DFT results

Calculations on Mg30MnFeO32 (space group No. 47) (T = 300 K) with r2SCAN+U yield a percentage ratio of third-order to harmonic forces under classical thermal sampling of 12 and a percentage contribution of four-phonon processes to the scattering of heat-carrying phonons of 4.
Calculations on Sr3IrO6 (space group No. 14) with r2SCAN yield a Curie-Weiss temperature θ_CW of -149 K.
Calculations on TlAuBr6 (space group P-1) with r2SCAN+rVV10 yield an electron effective mass m* of 0.94 m₀.
Calculations on the point defect V_Si in clinoenstatite (MgSiO3) (on the 4e position, fractional coordinates 0.46, 0.16, 0.25) with r2SCAN with HSE06 band edges (remark: further charges may be stable) yield a number of singly occupied orbitals in the +2 charge state of 0.00, a number of singly occupied orbitals in the +1 charge state of 1, a number of singly occupied orbitals in the 0 charge state of 0.00, a number of singly occupied orbitals in the -3 charge state of 1 and a number of singly occupied orbitals in the -4 charge state of 0.00.
With PBEsol, we obtain for Cd3Hg2SeTe4 (space group No. 160) a formation energy per atom of -0.30 eV atom⁻¹.
Calculations on In2CF2 (space group No. 166) with rev-vdW-DF2 yield a formation energy per atom of -0.81 eV atom⁻¹.
With LDA, we obtain for Sn2SiGe (space group No. 186) (remark: doubtful: it includes the strain energy of another functional's geometry) an excess enthalpy over a mechanical mixture of P63/mmc SnGe and P63/mmc SnSi of 4.982 meV atom⁻¹.
Calculations on HfTiCo2Pd2In2 (space group No. 129) (SL with (m, n) = (2, 2)) with PET-OMat-S (machine-learned potential) yield a G_VRH of 41.25 GPa, a Young's modulus (Voigt–Reuss–Hill average) of 112.8 GPa, an elastic tensor component C11 of 196.5 GPa, an elastic tensor component C12 of 85.49 GPa, an elastic tensor component C13 of 138.1 GPa and an elastic tensor component C33 of 165.5 GPa.
With r2SCAN, we obtain for Ge2SnSiP4 (space group No. 82) a volumetric mass density of 4.120 g/cm3, an average distance from each atom to its closest neighbor of 2.370 Å, a cell parameter a of 6.250 Å, a lattice parameter c of 8.586 Å and a mean distance between the germanium site and the 4 closest atoms of 2.450 Å.
With optB88-vdW, we obtain for Pd2NiTe6 (space group No. 12) (remark: doubtful: it includes the strain energy of another functional's geometry) a formation energy per atom of -0.12 eV atom⁻¹.
With r2SCAN, we obtain for La12Ni6In (space group No. 204) a formation energy per atom of -0.29 eV atom⁻¹.
Calculations on Cu3AlO6 (space group P-3m1) with r2SCAN yield a formation energy per atom of -1.14 eV atom⁻¹.